{"formula": "Ti5SiCN3", "sg": "Imm2, #44", "xc": "PET-MAD-S 1.6 (machine-learned potential)", "unit cell volume (20 atoms) [Å³]": 218.6}